Computed values

| Formula | Space group | Functional | Result |
|---|---|---|---|
| tetragonal intermetallic Au2Al2Sn | I4/mmm | r2SCAN | electric field gradient (EFG) Vzz at aluminum nuclei 0.26 ×10²¹ V/m²; EFG asymmetry parameter η at the Al site 0.00; magnitude of e²qQ/h at the Al site 0.929 MHz; highest Al NQR frequency 0.279 MHz |
| tetragonal intermetallic SrPt2Ga2 | I4/mmm | r2SCAN | electric field gradient (EFG) Vzz at strontium nuclei 5.25 ×10²¹ V/m²; EFG asymmetry parameter η at the Sr site 0.00; magnitude of e²qQ/h at the Sr site 38.7 MHz; highest Sr NQR frequency 6.46 MHz; electric field gradient (EFG) Vzz at gallium nuclei -1.26 ×10²¹ V/m²; EFG asymmetry parameter η at the Ga site 0.00 |
| monoclinic strontium platinum tin antimonide (SrPt2SnSb) | P21/m | r2SCAN | electric field gradient (EFG) Vzz at strontium nuclei 2.31 ×10²¹ V/m²; EFG asymmetry parameter η at the Sr site 0.75; magnitude of e²qQ/h at the Sr site 17.0 MHz; highest Sr NQR frequency 2.71 MHz; electric field gradient (EFG) Vzz at tin nuclei -10.6 ×10²¹ V/m²; EFG asymmetry parameter η at the Sn site 0.19 |
| orthorhombic intermetallic SrAu2Sn | Pnma | r2SCAN | electric field gradient (EFG) Vzz at strontium nuclei -2.38 ×10²¹ V/m²; EFG asymmetry parameter η at the Sr site 0.84; magnitude of e²qQ/h at the Sr site 17.5 MHz; highest Sr NQR frequency 2.75 MHz; electric field gradient (EFG) Vzz at tin nuclei 7.78 ×10²¹ V/m²; EFG asymmetry parameter η at the Sn site 0.63 |
| monoclinic Cl9K2O2Pr4 | P21/m | r2SCAN+rVV10 | electric field gradient (EFG) Vzz at potassium nuclei 2.31 ×10²¹ V/m²; EFG asymmetry parameter η at the K site 0.50; magnitude of e²qQ/h at the K site 3.37 MHz; highest K NQR frequency 1.76 MHz; electric field gradient (EFG) Vzz at oxygen nuclei 1.16 ×10²¹ V/m²; EFG asymmetry parameter η at the O site 0.54 |
| monoclinic intermetallic Ba6SrIn2 | C2/m | r2SCAN | electric field gradient (EFG) Vzz at strontium nuclei -3.54 ×10²¹ V/m²; EFG asymmetry parameter η at the Sr site 0.70; magnitude of e²qQ/h at the Sr site 26.1 MHz; highest Sr NQR frequency 4.18 MHz; electric field gradient (EFG) Vzz at indium nuclei 6.25 ×10²¹ V/m²; EFG asymmetry parameter η at the In site 0.44 |
| PdSO3 | P21/m | r2SCAN+rVV10 | electric field gradient (EFG) Vzz at sulfur nuclei -9.05 ×10²¹ V/m²; EFG asymmetry parameter η at the S site 0.02; magnitude of e²qQ/h at the S site 15.2 MHz; highest S NQR frequency 7.60 MHz |
| rhombohedral AgAsS2 | R-3 | r2SCAN | electric field gradient (EFG) Vzz at silver nuclei -4.13 ×10²¹ V/m²; EFG asymmetry parameter η at the Ag site 0.69; electric field gradient (EFG) Vzz at arsenic nuclei -18.5 ×10²¹ V/m²; EFG asymmetry parameter η at the As site 0.24; magnitude of e²qQ/h at the As site 139 MHz; highest As NQR frequency 70.1 MHz |